Computed values

At the r2SCAN+U level, Mg3Fe2O7 (Cmc2_1, No. 36) shows a spontaneous electric polarisation (Ps) of 60.5 μC cm⁻² and an upper bound on the polarization switching barrier of 84.1 meV/atom. At the r2SCAN, at 0 K, by one route level, K3Bi3Ti4V2O18 (P2) shows a spontaneous electric polarisation (Ps) of 125.8 μC cm⁻².